- Ti3Pt5 deposited on AlN(000-1): r2SCAN with HSE06 band edges (remark: this method failed its lab check) Schottky barrier to the conduction band 2.58 eV, Schottky barrier to the valence band 3.03 eV
- Mg(0001)/Ga2AsP(112) [zincblende (110)] Schottky contact: r2SCAN+rVV10 with HSE06 band edges (remark: this method failed a lab check: a barrier's change between two metals on one substrate) Schottky barrier to the conduction band 0.854 eV, Schottky barrier to the valence band 0.906 eV
- YC2 deposited on AlGaN2(0001): r2SCAN with HSE06 band edges (remark: this method failed its lab check) Schottky barrier to the conduction band 1.06 eV, Schottky barrier to the valence band 3.12 eV
- P6/mmm YB2(11-20) on R3m BaTiO3(11-20): r2SCAN+rVV10 with HSE06 band edges (remark: this method failed a lab check: a barrier's change between two metals on one substrate) Schottky barrier to the conduction band 0.28 eV, Schottky barrier to the valence band 3.39 eV
- Cu3Al(001)/TeO2(101) Schottky contact: r2SCAN+rVV10 with HSE06 band edges (remark: this method failed a lab check: a barrier's change between two metals on one substrate) Schottky barrier to the conduction band 1.32 eV, Schottky barrier to the valence band 2.80 eV
- W(110)/SrHfO3(001): r2SCAN+rVV10 with HSE06 band edges Schottky barrier to the conduction band 1.63 eV
- Ti3Al(10-10)/GaSb(110) Schottky contact: r2SCAN+rVV10 with HSE06 band edges (remark: this method failed a lab check: a barrier's change between two metals on one substrate) Schottky barrier to the conduction band 0.459 eV, Schottky barrier to the valence band 0.155 eV
- TaNi2 deposited on β-Ga2O3(100): r2SCAN with HSE06 band edges (remark: this method failed its lab check) Schottky barrier to the conduction band 0.36 eV, Schottky barrier to the valence band 3.82 eV
- HfSn deposited on Ge(100): r2SCAN with HSE06 band edges (remark: this method failed its lab check) Schottky barrier to the conduction band 0.54 eV, Schottky barrier to the valence band 0.11 eV
- ScGe deposited on Ge(100): r2SCAN with HSE06 band edges Schottky barrier to the conduction band 0.416 eV, Schottky barrier to the valence band 0.237 eV
- Sn deposited on SiGe(110): r2SCAN with HSE06 band edges Schottky barrier to the conduction band 0.80 eV, Schottky barrier to the valence band 0.24 eV
- Pt(100)/BeAl2O4(100) Schottky contact: r2SCAN+rVV10 with HSE06 band edges (remark: this method failed a lab check: a barrier's change between two metals on one substrate) Schottky barrier to the conduction band 5.65 eV, Schottky barrier to the valence band 2.75 eV
- LaSi2 on CdZnTe2(001): r2SCAN with HSE06 band edges (remark: this method failed a lab check: a barrier's change between two contacts on one III–V crystal; this method failed a lab check: a barrier's change between two nitrides or other such compounds on Si or Ge) Schottky barrier to the conduction band 0.36 eV, Schottky barrier to the valence band 1.11 eV
- amorphous Sn0.7Si0.3O2 on GaN: r2SCAN with hybrid band edges (remark: a learned potential made the glass; this method failed a lab check: barrier for electrons) ΔEc (Sn0.7Si0.3O2 relative to GaN) -0.369 eV
- Ag(100)/hexagonal CdSe(10-10) Schottky contact, lattice match 4: r2SCAN+rVV10 with HSE06 band edges (remark: this method failed a lab check: a barrier's change between two metals on one substrate) Schottky barrier to the conduction band 0.115 eV, Schottky barrier to the valence band 1.34 eV [expt.: Ag on CdSe: Schottky barrier for electrons 0.43 eV (300 K)]
- Rh(111)/Y2O3(110): r2SCAN+rVV10 with HSE06 band edges Schottky barrier to the conduction band 2.71 eV